Simulation summary

Task: estimate the r2SCAN result for Zr₃HfO₈ in P1, triclinic.
Answer: net moment 0.00 μB/atom

Q: What does r²SCAN+U give for MnZnMgSiO₆ in Cmce, orthorhombic?
A: The mean electron mass is 2.40 m_e.

Q: What does r2SCAN give for K2BiF5 in Pnma?
A: The gap slope with pressure is -53.2 meV/GPa, the computed gap slope with log volume is 1.51 eV, the computed least direct gap slope with log volume is 1.51 eV and the hydrostatic bulk modulus is 28.4 GPa.

Q: What does r2SCAN give for pyrochlore Sn₂Nd₂O₇?
A: The computed widest gap near the Fermi level is 1.937 eV and the computed gap between filled and empty levels is 1.937 eV.
In the lab, it shows a band gap of 3.5 eV (pyrochlore).

Task: estimate the r2SCAN result for Ga₆Ag₈Mg in R-3, rhombohedral.
Answer: volume 18.4 Å³/atom

Q: What does HSE06+D3 give for RuO₄ in C2/c, monoclinic (external pressure of 1.5 GPa)?
A: The lowest optical phonon at the zone centre (negative if imaginary) is 53.13 cm⁻¹.

Task: estimate the r2SCAN result for InPt₉Sb₂ in P4/mmm, tetragonal.
Answer: mean interband ε2 from 800 to 2500 nm 19

Task: estimate the r²SCAN+rVV10 result for the (11-20) surface of Zn₃BeSe₄ in R3m, rhombohedral (5.8 Å thin film).
Answer: surface energy 0.57 J/m2

Task: estimate the r²SCAN+rVV10 result for zinc-blende BePo in F-43m.
Answer: net moment 0.00 μB/atom

Task: estimate the r²SCAN+U+rVV10 shifted to the HSE06 gap result for TlCuMnCl5 in C2/c.
Answer: refractive index at long wavelengths 2.31, electronic permittivity 5.35, refractive index at 589 nm 1.48, birefringence at long wavelengths 0.488, birefringence at 589 nm 1.048 and onset of direct absorption at 1 per μm 1.30 eV

Q: What does r2SCAN give for ZnBAsO₅ in P3₁21, trigonal (remark: doubtful)?
A: The hole mass (harmonic mean over directions) is 1.635 m_e.

Q: What does r²SCAN with hybrid band edges give for the SiO₂/GaP heterojunction (remark: a learned potential made the glass; this method failed its lab check)?
A: The electron barrier is 3.518 eV and the hole barrier is 4.075 eV.